compound & symmetry & system & functional & remark & formation energy with Fermi level in mid gap [eV] \\
\hline
2H-WTe2 & P63/mmc & Te on W's site, in the growth that favours it most & r2SCAN+rVV10 with HSE06 band edges & - & 3.21 \\
CaAg2SiSe4 & I222 & Ag vacancy, in the growth that favours it most & r2SCAN+rVV10 with HSE06 band edges & Its formation energy is below zero at every Fermi level, so either the crystal takes up this defect in bulk, or a competing phase that would limit it isn't listed & -1.08 \\
Ca5SeS4 & C2/m & N on Se's site, in the growth that favours it most & r2SCAN with HSE06 band edges & - & 1.35 \\
monoclinic YSbSe3 & P2_1/m, #11 & Se antisite on the Sb site (Se_Sb), in the growth that favours it most & r2SCAN+rVV10 with HSE06 band edges & - & 1.09 \\
triclinic Ba2BiO4 & P1, #1 & missing O atom (V_O), site 1a at 0.66 0.68 0.86, in the growth that favours it most & r2SCAN with HSE06 band edges & further charges may be stable & 0.91 \\
Bi2W2O9 & Pbcn & N on O's site, site 8d at 0.09 0.47 0.99, in the growth that favours it most & r2SCAN with HSE06 band edges & - & 2.72 \\
tetragonal Li5La5Si4N12 & P-4b2, #117 & Si antisite on the Li site (Si_Li), site 2c at 0 0.5 0, in the growth that favours it most & r2SCAN with HSE06 band edges & further charges may be stable & -0.25 \\
orthorhombic AgTaS3 & Cmcm, #63 & Ag antisite on the Ta site (Ag_Ta), in the growth that favours it most & r2SCAN with HSE06 band edges & further charges may be stable & 2.91 \\